formula, space group, functional, result
BaSnRuO₅, "R3m, no. 160", hybrid DFT (HSE06), unit cell volume (hexagonal axes) 1220 Å³; number of formula units Z 12
Li₂LaSbTe₃S, "Pm, no. 6", rVV10, unit cell volume 231.0 Å³; number of atoms in the cell 8
Ag₂AsS₂, "Pc, no. 7", DFT (r2SCAN), unit cell volume (40 atoms) 859.2 Å³
palladium diantimonide (PdSb₂), "Pa-3, no. 205", r2SCAN+rVV10, unit cell volume 274.1 Å³; number of formula units Z 4; volume per atom 22.84 Å³
Ti₂Ni, "I4/mcm, no. 140", PET-OMat-S (machine-learned potential), unit cell volume (12 atoms) 177.3 Å³
Fe₄Pt, "I4/mmm, no. 139", DFT-PBE, cell volume V 126.9 Å³; number of atoms in the cell 10; volume per atom 12.69 Å³
CaHfPt₂Sb₂, "P-4m2, no. 115", optB86b-vdW, volume of the conventional unit cell 135.5 Å³; number of formula units Z 1
Ba5Mg4Ga, P4/mmm, DFT-PBEsol, volume of the conventional unit cell (Z = 1) 374.8 Å³
SrLa₂Re₄O₁₂, "Pm, no. 6", hybrid DFT (HSE06), unit cell volume (Z = 1) 243.2 Å³
Li₂MgSiSe₄, "I-4, no. 82", hybrid DFT (HSE06), unit cell volume (Z = 2) 380.5 Å³
scandium(III) fluoride (ScF₃), "Pnma, no. 62", DFT-PBE, cell volume 182.5 Å³; number of atoms in the cell 16
Pb6SiO8, F-43m, hybrid DFT (HSE06), conventional cell volume 1218 Å³; number of atoms in the cell 60; volume per atom 20.30 Å³